orthorhombic Ga<sub>2</sub>YbSe<sub>4</sub> [Cccm, orthorhombic] was studied in r²SCAN+rVV10, where its states at the Fermi level equals 0.20 per eV per atom.
cubic AlZnAuSc [F-43m, cubic] was studied in PBEsol+SOC, where its lowest optical phonon at the zone centre (negative if imaginary) equals 105.5 cm⁻¹.
Within r²SCAN+rVV10, a film of BiOCl(001) on Sr<sub>2</sub>Ta<sub>2</sub>O<sub>7</sub>(010) is found to have a work of separation of 0.435 J/m², a shortest distance across of 2.95 Å and an interface dipole of 0.151 eV.
Within HSE06+D3(BJ), tetragonal ordered AuBr<sub>0.5</sub>I<sub>0.5</sub> [P-42<sub>1</sub>m, tetragonal] (-1% [110] uniaxial strain) is found to have a computed band gap of 2.6 eV.
Within PBEsol, Na5Ca2 [R-3m] is found to have a formation energy of 0.0 eV per atom.
Within r²SCAN+U and HSE06, trigonal SnCoTeO<sub>6</sub> [P-31c, trigonal] is found to have a highest polar longitudinal frequency of 718 cm-1.
Zn2GeO3 [P212121] was studied in r²SCAN, where its density equals 5.24 g/cm³, its energy above competing phases equals 70 meV/atom and its cohesive energy equals 4.06 eV/atom.
Within rVV10, Pd2SeS3 [P21] is found to have a density of states within about 0.4 eV of the Fermi level of 0.214 states/eV per atom.